Computed values

r²SCAN+rVV10 predicts that Sc₂Al₅Si (space group P4/mmm, No. 123) has a calculated electronic band gap of 0.00 eV.